formula  symmetry  system  functional  remark  net moment [μB per atom]
monoclinic Y2Cr2O7  #12  -  r2SCAN+U  -  0.00
orthorhombic YFO  -  (100)-oriented surface, thickness t = 8.3 Å  PBEsol  -  0.59
monoclinic C12H12CuN12  #15  -  r2SCAN+rVV10  -  0.00
tetragonal LaBiTe  #129  -  r²SCAN  -  0.00
HfV2C  Cmmm  on the lattice of HfTi2C  MVS  -  0.21
MgHfTaN3  P63mc  -  r²SCAN  -  0.00
monoclinic copper(II) aluminate  #8  -  r2SCAN+U  -  0.00
orthorhombic copper(II) niobate  -  -  r²SCAN  -  0.00
monoclinic LiTa3O8  #15  -  r²SCAN  -  0.00
triclinic GeS3  #1  -  r2SCAN+rVV10  -  0.00
monoclinic FeNi2Se4  #12  120° spin spiral  PBEsol  -  0.00
Fe5Pt2PdNi2  P4/mmm  +2.4% biaxial strain in the (100) plane  BLYP  -  1.63
tetragonal CrPt4Ni3  #139  -1.2% [001] uniaxial strain  PBEsol  -  0.46
rhombohedral NaAg2PuBr6  #148  -  r2SCAN+rVV10  -  0.50
orthorhombic AgGaTeSe  #24  -  r²SCAN  -  0.00
orthorhombic Fe5Ga  #65  biaxial ε∥ = -0.8%, (001) plane  LDA  -  1.81
orthorhombic uranium(V,VI) oxide  #65  biaxial ε∥ = +1.5%, (010) plane  PBEsol+SOC  doubtful  0.10
monoclinic LiCaPuO5  #15  -  r²SCAN  -  0.00
orthorhombic Mg4BeSi10O25  #67  -  LDA  -  0.00
NaReO4  I41/a  -  r2SCAN+rVV10  -  0.00
trigonal Sr3PaTi2O9  #164  -  r²SCAN  -  0.07
orthorhombic ThAl4Si2  #65  -  r²SCAN  -  0.00
monoclinic La8CoPd2  #12  -  r²SCAN  -  0.08
Zr4CoBi2  I4/mcm  -  r²SCAN  -  0.00